We ran r2SCAN meta-GGA on PaIr [Cmcm] and found that its formation enthalpy is -0.97 eV atom⁻¹.
When PdNi<sub>3</sub> [R-3m] is calculated with MACE-MPA-0 (machine-learned potential), the formation enthalpy is 0.07 eV atom⁻¹.
We ran r2SCAN meta-GGA on SnIn2 [Fm-3m] and found that its formation enthalpy is 0.05 eV atom⁻¹.
We ran r²SCAN+rVV10 on LiBeBi [Pnma] and found that its formation enthalpy is -0.07 eV atom⁻¹.
We ran r²SCAN+rVV10 on GdPd<sub>3</sub>Te<sub>6</sub> [R-3] and found that its formation enthalpy is -0.52 eV atom⁻¹.
We ran r²SCAN+D4 on (Br<sub>2</sub>)(NH<sub>3</sub>)<sub>2</sub> [C2/m] and found that its formation enthalpy is -0.32 eV atom⁻¹. When (Br2)(NH3)2 (solid) is measured, the formation enthalpy is -64.8 kcal/mol (298 K).
We ran r²SCAN+rVV10 on Ca5Sb2Te3Cl10 [R-3m] and found that its formation enthalpy is -2.11 eV atom⁻¹.
When Ca<sub>4</sub>P<sub>2</sub>Se [I-42d] is calculated with r2SCAN meta-GGA, the formation enthalpy is -1.63 eV atom⁻¹.
We ran DFT (PBE) on PbSiO<sub>3</sub> [Pnma] and found that its formation enthalpy is -2.14 eV atom⁻¹. As measured, PbSiO3 (α) has a formation enthalpy of -1147.1 kJ/mol (298 K).
When YbZnH<sub>3</sub> [Pm-3m] is calculated with r2SCAN meta-GGA, the formation enthalpy is -0.13 eV atom⁻¹.
When LiHg(BF4)F2 [P1] is calculated with r2SCAN meta-GGA, the formation enthalpy is -2.60 eV atom⁻¹.
We ran DFT (PBEsol) on LiCu<sub>2</sub>Zn [Fm-3m] and found that its formation enthalpy is -0.09 eV atom⁻¹.
When GeSiC<sub>2</sub> [P-4m2] is calculated with PET-MAD-S 1.6+D3(BJ) (machine-learned potential), the formation enthalpy is -0.01 eV atom⁻¹.
When CmNiAl<sub>2</sub> [Cmcm] is calculated with r2SCAN meta-GGA, the formation enthalpy is -0.58 eV atom⁻¹.
When Ag<sub>4</sub>Cl<sub>5</sub>F<sub>3</sub> [Pm] is calculated with r2SCAN meta-GGA, the formation enthalpy is -0.79 eV atom⁻¹.
We ran r2SCAN meta-GGA on LiTi<sub>2</sub>Al<sub>3</sub> [Cmmm] and found that its formation enthalpy is -0.34 eV atom⁻¹.
When CaCu<sub>5</sub> [P6/mmm] is calculated with r2SCAN meta-GGA, the formation enthalpy is -0.12 eV atom⁻¹.
When Bi<sub>4</sub>I<sub>3</sub>Br [Cm] is calculated with r²SCAN+rVV10, the formation enthalpy is -0.37 eV atom⁻¹.
When YGeSi [Cmcm] is calculated with r²SCAN+rVV10, the formation enthalpy is -0.58 eV atom⁻¹.
When CaSn<sub>2</sub>(BO<sub>3</sub>)<sub>2</sub> [P-3] is calculated with r2SCAN meta-GGA, the formation enthalpy is -2.37 eV atom⁻¹.
When VTcBr<sub>4</sub>Cl<sub>2</sub> [C2] is calculated with r²SCAN+U, the formation enthalpy is -0.98 eV atom⁻¹.
When CaBeSiO<sub>4</sub> [I-4] is calculated with DFT (PBE), the formation enthalpy is -2.92 eV atom⁻¹.
We ran r²SCAN+rVV10 on RbSCN [Ima2] and found that its formation enthalpy is -0.52 eV atom⁻¹. When RbSCN (Pbcm) is measured, the formation enthalpy is -54 kcal/mol (thiocyanate).
When Ta4Cu5Al3 [Amm2] is calculated with DFT (PBE), the formation enthalpy is -0.19 eV atom⁻¹.